| Compound | Space group | Functional | Real part of the dielectric constant at a wavelength of 633 nm | Imaginary dielectric function ε_2(633 nm) |
|---|---|---|---|---|
| TiTaCrRh | P4mm, No. 99 | r2SCAN | 5.5 | 33 |
| ordered Ta0.5Nb0.5Ni2Ir | Amm2, No. 38 | r2SCAN | 13 | 34 |